Calculated properties

3R β-CuSCN [R3m], holes by r2SCAN with spin–orbit coupling -> Seebeck coefficient at 900 K (doping 1e+18 per cm³) 702 μV/K, Seebeck coefficient at 900 K (doping 1e+19 per cm³) 504 μV/K, Seebeck coefficient at 900 K (doping 1e+20 per cm³) 308 μV/K, Seebeck coefficient at 900 K (doping 1e+21 per cm³) 132 μV/K
monoclinic ErYO2(SeO4) [P21/c] by r2SCAN+rVV10 -> volume 13 Å³ per atom
monoclinic C9H10AgNO3 [P21] by r2SCAN+rVV10 -> mean Bader basin volume (Ag) 23.1 Å³, mean Bader basin volume (C) 9.1 Å³, mean Bader basin volume (O) 16.8 Å³, mean Bader basin volume (N) 12.3 Å³, mean Bader basin volume (H) 5.2 Å³
Mg2CoH5 [P4/nmm], at 300 K by r2SCAN meta-GGA -> lattice thermal conductivity within one 100 nm grain (a) 6.9 W/(m K), lattice thermal conductivity within one 100 nm grain (b) 6.9 W/(m K), lattice thermal conductivity within one 100 nm grain (c) 5.9 W/(m K)
tetragonal LiZnInP2 [P-4m2], temperature: 300 by r2SCAN meta-GGA -> lattice thermal conductivity along c at 300 K by the Boltzmann equation in r2SCAN 14.12 W/(m K)
HfZrSbP [P-6m2] by DFT-LDA -> volume 20 Å³ per atom
hexagonal VIr3 [P63/mmc] by r2SCAN meta-GGA -> density 18.92 g/cm³, energy above competing phases -99 meV/atom, cohesive energy 7.04 eV/atom, states at Fermi level 0.35 per eV per atom
W2MoSe2S4 [P3m1] by r2SCAN+rVV10 shifted to the HSE06 gap -> calculated onset above band gap 0.62 eV, onset of direct absorption at 10 per μm 2.21 eV, direct absorption at 589 nm 3.5 per μm, efficiency of an ideal solar cell 0.5 μm thick by direct absorption 14.4 %
monoclinic Ba2SiTe2Se2 [P21/m] by r2SCAN+rVV10 -> field gradient Vzz (Si) 0.78 ×10²¹ V/m², field gradient's asymmetry (Si) 0.79, field gradient Vzz (Se) 24.8 ×10²¹ V/m², field gradient's asymmetry (Se) 0.04
C10H14CuIS2 [C2/m], holes by HSE06 with spin–orbit coupling (remark: The holes are so heavy that they may hop rather than move in bands, which the calculation assumes) -> highest power factor over relaxation time (300 K) 2.4 ×10¹⁰ W/(m K² s), highest power factor over relaxation time (600 K) 1.5 ×10¹⁰ W/(m K² s), highest power factor over relaxation time (900 K) 1.3 ×10¹⁰ W/(m K² s)
orthorhombic Ca2GeO4 (dicalcium germanate) [Fddd], holes by HSE06 with spin–orbit coupling -> Seebeck coefficient at 900 K (doping 1e+18 per cm³) 803 μV/K, Seebeck coefficient at 900 K (doping 1e+19 per cm³) 605 μV/K, Seebeck coefficient at 900 K (doping 1e+20 per cm³) 407 μV/K, Seebeck coefficient at 900 K (doping 1e+21 per cm³) 212 μV/K
hexagonal BaSnAsO [P63mc] by r2SCAN+rVV10 -> states at Fermi level with spin-orbit coupling 0.30 per eV per atom